Q: What does r2SCAN+U give for α-NiMoO4?
A: The mean Bader charge (Ni) is 1.42 e, the mean Bader charge (Mo) is 2.84 e and the mean Bader charge (O) is -1.07 e.

Task: estimate the r2SCAN result for K2NiF4-type Rb2ZnF4 (I4/mmm).
Answer: mean Bader charge (Rb) 0.90 e, mean Bader charge (Zn) 1.50 e and mean Bader charge (F) -0.82 e